At the r2SCAN+rVV10 level, orthorhombic KCePuS4 (potassium cerium plutonium sulfide) (Imma) shows a hull distance of 88 meV per atom, a cohesive energy of 4.98 eV atom⁻¹, a density of states at the Fermi level of 1.50 per eV per atom, a bare Sommerfeld coefficient of 24.85 mJ/(mol K²), a density of 4.31 g/cm³ and a formation energy per atom including spin-orbit coupling of -1.950 eV atom⁻¹.

According to r²SCAN, tetragonal intermetallic Hf3Mn2Al (P4/mmm) has a hull distance of 114 meV per atom, a cohesive energy of 5.01 eV atom⁻¹, a density of states at the Fermi level of 0.51 per eV per atom, a bare Sommerfeld coefficient of 7.26 mJ/(mol K²), a density of 11.17 g/cm³ and a formation energy per atom including spin-orbit coupling of -0.165 eV atom⁻¹.

According to r²SCAN, tetragonal intermetallic Sc4Mg3Co (P4/mmm) has a hull distance of 13 meV per atom, a cohesive energy of 3.37 eV atom⁻¹, a density of states at the Fermi level of 0.57 per eV per atom, a bare Sommerfeld coefficient of 10.72 mJ/(mol K²) and a density of 3.01 g/cm³.

At the r²SCAN level, monoclinic LiMoTcN3 (lithium molybdenum technetium nitride) (P21/m) shows a hull distance of 79 meV per atom, a cohesive energy of 5.17 eV atom⁻¹, a density of states at the Fermi level of 0.23 per eV per atom, a bare Sommerfeld coefficient of 3.30 mJ/(mol K²) and a density of 6.74 g/cm³.

At the r²SCAN level, monoclinic Cu3SnBr2F6 (C2/m) shows a hull distance of 57 meV per atom, a cohesive energy of 3.56 eV atom⁻¹, a density of states at the Fermi level of 0.34 per eV per atom, a bare Sommerfeld coefficient of 9.6 mJ/(mol K²), a density of 4.29 g/cm³ and a formation energy per atom including spin-orbit coupling of -1.650 eV atom⁻¹.

According to r²SCAN, orthorhombic La2MnNbN5 (lanthanum manganese niobium nitride) (Cmc21) has a hull distance of 70 meV per atom, a cohesive energy of 5.82 eV atom⁻¹, a density of states at the Fermi level of 0.10 per eV per atom, a bare Sommerfeld coefficient of 2.16 mJ/(mol K²) and a density of 6.63 g/cm³.

At the r²SCAN level, tetragonal intermetallic Ba2Sr9Ca (P4/mmm) shows a hull distance of 23 meV per atom, a cohesive energy of 1.85 eV atom⁻¹, a density of states at the Fermi level of 0.84 per eV per atom, a bare Sommerfeld coefficient of 23.9 mJ/(mol K²) and a density of 2.64 g/cm³.

According to r2SCAN+rVV10, Y5SnTe5 (C2/m) has a hull distance of 0.0 meV per atom, a cohesive energy of 4.99 eV atom⁻¹, a density of states at the Fermi level of 0.22 per eV per atom, a bare Sommerfeld coefficient of 5.6 mJ/(mol K²), a density of 5.74 g/cm³ and a formation energy per atom including spin-orbit coupling of -1.553 eV atom⁻¹.

According to r2SCAN+rVV10, IrI2F2 (Cmmm) has a hull distance of 0.0 meV per atom, a cohesive energy of 3.42 eV atom⁻¹, a density of states at the Fermi level of 0.26 per eV per atom, a bare Sommerfeld coefficient of 3.10 mJ/(mol K²), a density of 8.04 g/cm³ and a formation energy per atom including spin-orbit coupling of -0.963 eV atom⁻¹.

At the r²SCAN level, hexagonal MnTa3S6 (manganese tantalum sulfide) (P6322) shows a hull distance of 0.0 meV per atom, a cohesive energy of 5.76 eV atom⁻¹, a density of states at the Fermi level of 0.27 per eV per atom, a bare Sommerfeld coefficient of 6.5 mJ/(mol K²), a density of 7.16 g/cm³ and a formation energy per atom including spin-orbit coupling of -1.270 eV atom⁻¹.

At the r²SCAN level, Cs2Cd3ZnF12 (R-3m) shows a hull distance of 40 meV per atom, a cohesive energy of 3.27 eV atom⁻¹, a density of states at the Fermi level of 0.24 per eV per atom, a bare Sommerfeld coefficient of 10.1 mJ/(mol K²) and a density of 4.55 g/cm³.

At the r²SCAN level, tetragonal intermetallic Ga8Al (I4/mmm) shows a hull distance of 151 meV per atom, a cohesive energy of 2.77 eV atom⁻¹, a density of states at the Fermi level of 0.36 per eV per atom, a bare Sommerfeld coefficient of 7.65 mJ/(mol K²) and a density of 6.04 g/cm³.

According to r²SCAN, Mn3Rh (Immm) has a hull distance of 17 meV per atom, a cohesive energy of 4.10 eV atom⁻¹, a density of states at the Fermi level of 0.54 per eV per atom, a bare Sommerfeld coefficient of 5.12 mJ/(mol K²) and a density of 7.92 g/cm³.

At the r²SCAN level, cubic Y6Zn23P (yttrium zinc phosphide) (Fm-3m) shows a hull distance of 0.0 meV per atom, a cohesive energy of 2.53 eV atom⁻¹, a density of states at the Fermi level of 0.32 per eV per atom, a bare Sommerfeld coefficient of 22.5 mJ/(mol K²) and a density of 6.78 g/cm³.

According to r²SCAN, rhombohedral Ni2RhSi4 (nickel rhodium silicide) (R-3m) has a hull distance of 75 meV per atom, a cohesive energy of 5.23 eV atom⁻¹, a density of states at the Fermi level of 0.29 per eV per atom, a bare Sommerfeld coefficient of 4.76 mJ/(mol K²) and a density of 5.91 g/cm³.

At the r²SCAN level, hexagonal intermetallic MnFe3 (P63/mmc) shows a hull distance of 164 meV per atom, a cohesive energy of 4.14 eV atom⁻¹, a density of states at the Fermi level of 0.86 per eV per atom, a bare Sommerfeld coefficient of 8.08 mJ/(mol K²) and a density of 7.65 g/cm³.